DFT results

With DFT (r2SCAN), we obtain for AlTa7N8 in Fm-3m a PDOS(E<sub>F</sub>) of aluminum 3p orbitals per eV per atom of Al of 0.023, a PDOS(E<sub>F</sub>) of tantalum 5d orbitals per eV per atom of Ta of 0.68 and a PDOS(E<sub>F</sub>) of nitrogen 2p orbitals per eV per atom of N of 0.15. With DFT (r2SCAN), we obtain for hexagonal AlBC in P-6m2 a PDOS(E<sub>F</sub>) of aluminum 3p orbitals per eV per atom of Al of 0.16, a PDOS(E<sub>F</sub>) of boron 2p orbitals per eV per atom of B of 0.017 and a PDOS(E<sub>F</sub>) of carbon 2p orbitals per eV per atom of C of 0.12.